The (110) surface of HoCu4Cd (F-43m) (half a layer of Cu termination above HoCu2Cd) was studied in r2SCAN, where its surface energy equals 1.62 J/m^2.

The (110) surface of antifluorite sodium telluride (half a layer of Na2Te termination above Na2Te) was studied in r2SCAN+rVV10, where its surface energy equals 0.36 J/m^2.

The (110) surface of Pb2HgO2Cl2 (C2/m) (3.7 Å film) was studied in PBEsol, where its surface energy equals 0.24 J/m^2.

The (10-11) surface of RbLiCrO4 (P31c) (nonmagnetic calculation) was studied in r2SCAN, where its surface energy equals 0.43 J/m^2.

The (110) surface of Zn2Ge3O8 (P4332) (half a layer of Ge4O4 termination above 2 O) was studied in r2SCAN, where its surface energy equals 1.25 J/m^2.

Within r2SCAN+rVV10, the (110) surface of CsCl-type YAl (5.0 Å slab) is found to have a surface energy of 1.24 J/m^2.

The (010) surface of ordered Sc0.75Al0.25N (Pmmn) (11.1 Å slab) was studied in vdW-DF-C09 (remark: doubtful: it includes the strain energy of another functional's geometry), where its surface energy equals 1.59 J/m^2.

The (100) surface of CsNaPo (P4/nmm) (13.4 Å film) was studied in HSE06, where its surface energy equals 0.25 J/m^2.

The (110) surface of Ni20Sn2GeB6 (Fm-3m) (no spin) was studied in r2SCAN, where its surface energy equals 2.11 J/m^2.

Within r2SCAN, the (10-10) surface of nickel germanide (P63/mmc) (Ge termination above 2 Ni) is found to have a surface energy of 1.44 J/m^2.

The (0001) surface of Ac3N2 (R-3m) was studied in r2SCAN, where its surface energy equals 0.52 J/m^2.

Within r2SCAN, the (110) surface of MnGa4 (Im-3m) is found to have a surface energy of 1.31 J/m^2.

Within PET-OMAD-S (machine-learned potential), the (010) surface of Sr2CaAu (Pnma) (15.5 Å slab) is found to have a surface energy of 0.33 J/m^2.

The (001) surface of Hf15SiO32 (P-4m2) (same orientation, cut at a different position) was studied in r2SCAN+rVV10, where its surface energy equals 1.77 J/m^2.

The (130) surface of Nb3AlN (Cmcm) was studied in r2SCAN, where its surface energy equals 1.86 J/m^2.

Within SevenNet-0 (machine-learned potential), the (110) surface of Ir5CuAl4 (P4/mmm) (4.2 Å slab) is found to have a surface energy of 1.64 J/m^2.

The (0001) surface of MgNi3O7 (P63) (nonmagnetic calculation) was studied in r2SCAN (remark: may be polar), where its surface energy equals 0.35 J/m^2.

Within r2SCAN, the (001) surface of HfTiTa2B4 (Pmm2) is found to have a surface energy of 2.21 J/m^2.

Within r2SCAN, the (101) surface of ZrWCo (Imma) is found to have a surface energy of 2.49 J/m^2.

Within r2SCAN+U, the (010) surface of NiAu2F8 (P21/c) (F termination above AuF2 (out of AuF3), F (out of AuF3) and Ni) is found to have a surface energy of 0.33 J/m^2.

Within LDA, the (10-11) surface of AlB2-type magnesium diboride (P6/mmm) (12.7 Å slab) (remark: doubtful: it includes the strain energy of another functional's geometry) is found to have a surface energy of 2.24 J/m^2.

The (011) surface of Cu2CdGe3S8 (P2) was studied in r2SCAN (remark: may be polar), where its surface energy equals 0.52 J/m^2.

Within r2SCAN+rVV10, the (001) surface of C12H12Cl4Cu2N6 (C2/c) (H termination above CH, H (out of CuH), C (out of C2H), C, Cl, N, C (out of CCl), CH (out of C2H), Cu (out of CuH), C and NH2Cl) is found to have a surface energy of 0.26 J/m^2.

Within r2SCAN, the (121) surface of WTeO6 (Imma) (remark: may be polar) is found to have a surface energy of 0.93 J/m^2.

Within r2SCAN, the (011) surface of Na13Pb2 (P-1) is found to have a surface energy of 0.25 J/m^2.

Within r2SCAN, the (10-13) surface of CoRuP2 (P63/mmc) (nonmagnetic calculation) is found to have a surface energy of 0.94 J/m^2.

Within r2SCAN, the (101) surface of Gd5Au2Sb (I4/mcm) (half a layer of Gd termination above Gd and Au) is found to have a surface energy of 1.06 J/m^2.

Within r2SCAN, the (110) surface of BaPtGa (P213) is found to have a surface energy of 0.68 J/m^2.

The (101) surface of BaPd2P4 (I4/mmm) (ending in half a plane of Ba over Pd) was studied in r2SCAN, where its surface energy equals 0.67 J/m^2.

The (10-1) surface of Ba2SrAl6Si2O16 (C2) was studied in r2SCAN, where its surface energy equals 1.48 J/m^2.

The (001) surface of Ga9As8N (P1) was studied in r2SCAN, where its surface energy equals 0.85 J/m^2.

Within MACE-MPA-0 (machine-learned potential), the (110) surface of MnRuNiGa (F-43m) (6.2 Å film) is found to have a surface energy of 1.73 J/m^2.